Simulation summary

With Boltzmann equation in PET-OMat, on a structure that the potential relaxed and DFT didn't, we obtain for BaDyAgTe3 (Cmcm, #63) (temperature: 300) a mean lattice thermal conductivity at 300 K by the Boltzmann equation in a learned potential of 0.84 W/(m K), a lattice thermal conductivity in its best direction at 300 K by the Boltzmann equation in a learned potential of 1.21 W/(m K), a lattice thermal conductivity in its worst direction at 300 K by the Boltzmann equation in a learned potential of 0.56 W/(m K), a ratio of the best direction's lattice thermal conductivity to the worst's at 300 K by the Boltzmann equation in a learned potential of 2.18, a mean lattice thermal conductivity with one isotope of each element at 300 K by the Boltzmann equation in a learned potential of 0.84 W/(m K) and a mean width of the phonons, as a share of their frequency, at 300 K by the Boltzmann equation in a learned potential of 3.40 %.

With Boltzmann equation in PET-MAD, on a structure that the potential relaxed and DFT didn't, we obtain for AcTeS (P21/c, #14) (temperature: 300) a mean lattice thermal conductivity at 300 K by the Boltzmann equation in a learned potential of 1.75 W/(m K), a lattice thermal conductivity in its best direction at 300 K by the Boltzmann equation in a learned potential of 2.06 W/(m K), a lattice thermal conductivity in its worst direction at 300 K by the Boltzmann equation in a learned potential of 1.44 W/(m K), a ratio of the best direction's lattice thermal conductivity to the worst's at 300 K by the Boltzmann equation in a learned potential of 1.43, a mean lattice thermal conductivity with one isotope of each element at 300 K by the Boltzmann equation in a learned potential of 1.76 W/(m K) and a mean width of the phonons, as a share of their frequency, at 300 K by the Boltzmann equation in a learned potential of 2.34 %.

Calculations on ordered BeTe0.8Se0.2 (R3m, #160) (temperature: 300) with Boltzmann equation in PET-MAD, on a structure that the potential relaxed and DFT didn't yield a mean lattice thermal conductivity at 300 K by the Boltzmann equation in a learned potential of 42.26 W/(m K), a lattice thermal conductivity in its best direction at 300 K by the Boltzmann equation in a learned potential of 46.65 W/(m K), a lattice thermal conductivity in its worst direction at 300 K by the Boltzmann equation in a learned potential of 33.48 W/(m K), a ratio of the best direction's lattice thermal conductivity to the worst's at 300 K by the Boltzmann equation in a learned potential of 1.39, a mean lattice thermal conductivity with one isotope of each element at 300 K by the Boltzmann equation in a learned potential of 57.67 W/(m K) and a mean width of the phonons, as a share of their frequency, at 300 K by the Boltzmann equation in a learned potential of 0.45 %.